First-principles data

formula	space group	theory	remark	result
Cs2PdMgBr6	I4/mmm, No. 139	GGA-PBEsol	-	reflectance at 589 nm 20.37 %; refractive index at 589 nm 2.135; extinction coefficient at 589 nm 0.947; refractive index at 193 nm 2.347; extinction coefficient at 193 nm 0.718
InB4P3N2	R3m, No. 160	r2SCAN+rVV10	-	reflectance at 589 nm 30.21 %; refractive index at 589 nm 2.009; extinction coefficient at 589 nm 1.568; refractive index at 193 nm 2.867; extinction coefficient at 193 nm 1.778
W3CrO12	I4mm	SCAN	-	reflectance at 589 nm 26.56 %; refractive index at 589 nm 2.746; refractive index at 193 nm 1.145; extinction coefficient at 193 nm 1.656
PtAuB2	F222, No. 22	GGA-PBEsol	doubtful: two programs disagree under PBEsol	reflectance at 589 nm 39.85 %; refractive index at 193 nm 1.631